DFT results

Q: What does PBEsol give for Ta3WO8 (space group I4/mmm)?
A: The cell volume is 240.5 Å³ and the number of atoms in the cell is 24.

Q: What does r²SCAN give for CrTaN2 (space group P4/mmm)?
A: The unit cell volume is 40.23 Å³ and the number of atoms in the cell is 4.

Task: estimate the PBE result for Al3P2As (space group P3m1).
Answer: unit cell volume (Z = 1) 130.7 Å³ and volume per atom 21.78 Å³

Q: What does PBEsol give for ZrTaIr2SnSb (space group P-4m2)?
A: The conventional cell volume (6 atoms) is 120.8 Å³.

Task: estimate the HSE06 result for InAlPb2 (space group P4/mmm) (remark: doubtful: it relaxed to a cell whose proportions differ from the given one's by over 8%).
Answer: unit cell volume 108.0 Å³, number of atoms in the cell 4 and volume per atom 27.01 Å³

Task: estimate the GFN1-xTB (tight binding) result for AgCl3 (space group R-3m).
Answer: volume of the conventional unit cell (hexagonal axes, 12 atoms) 311.3 Å³ and volume per atom 25.94 Å³

Q: What does r²SCAN give for In7NP6 (space group R3m)?
A: The volume of the conventional unit cell (hexagonal axes, 42 atoms) is 1018 Å³.

Task: estimate the PET-OMat-S (machine-learned potential) result for GaB2Al3Sb6 (space group P31m).
Answer: unit cell volume 311.7 Å³ and number of formula units Z 1

Q: What does PBEsol give for NaGaTe2 (space group I4/mcm)?
A: The conventional cell volume (16 atoms) is 442.1 Å³.

Q: What does SevenNet-l3i5 (machine-learned potential) give for TiZn2 (space group P6_3/mmc)?
A: The volume of the unit cell is 182.7 Å³ and the number of atoms in the cell is 12.

Q: What does rev-vdW-DF2 give for Zr4CN3 (space group Pm-3m)?
A: The unit cell volume is 97.86 Å³ and the number of formula units Z is 1.

Q: What does HSE06 give for Na2LiAlI4 (space group I4/mmm)?
A: The cell volume V is 530.6 Å³ and the number of formula units Z is 2.

Q: What does HSE06 give for BiAlF6 (space group R-3)?
A: The cell volume (hexagonal axes) is 373.8 Å³ and the number of atoms in the cell is 24.

Q: What does PBE give for Ni2MnIn (space group Fm-3m)?
A: The conventional cell volume (16 atoms) is 221.5 Å³.

Q: What does r²SCAN give for SmMoO4Br (space group P-1)?
A: The cell volume V (28 atoms) is 516.3 Å³.

Q: What does LDA give for AuSn4 (space group Ccce)?
A: The unit cell volume (20 atoms) is 481.9 Å³.